crystal, symmetry, functional, remark, net magnetic moment [μB/formula unit]
InScTe2, R-3m, r2SCAN+rVV10, -, 0.00
LaThB4C4, P4/m, r²SCAN, -, 0.00
Pb3Sc, Pm-3m, r²SCAN, -, 0.00
Al4Ni3Co, P4/mmm, r2SCAN+SOC, other calculations of this phase find no net moment, 1.27
cobalt aluminide, R-3m, PBE, another spin order may be lower, 0.65
Nb4O5, P4_2/nmc, r²SCAN, -, 0.00
CsBrF2, P4/mmm, r²SCAN, -, 0.00
K2PbNi2C4N4, I4/mmm, r²SCAN, the magnetic order is undecided, 0.09